Calculated properties

Q: What does PBE give for NaCl (sodium chloride)?
A: The unit cell volume (Z = 4) is 183.6 Å³ and the volume per atom is 22.95 Å³.

Q: What does PBEsol give for tetragonal Zn$_{3}$BeTe$_{4}$ (I$\bar{4}$2m, No. 121)?
A: The cell volume V (16 atoms) is 420.8 Å³.

Task: estimate the r²SCANh result for In16Ga15Si2P31 (P1).
Answer: unit cell volume (Z = 1) 1457 Å³

Q: What does r²SCAN+rVV10 give for triclinic ZrN$_{2}$I$_{4}$ (P$\bar{1}$, No. 2)?
A: The volume of the conventional unit cell (Z = 1) is 246.3 Å³.